Within r2SCAN, HoPdIn (P-62m) is found to have a shortest Pd–In bond length of 2.75 Å and a shortest Ho–Pd bond length of 2.99 Å.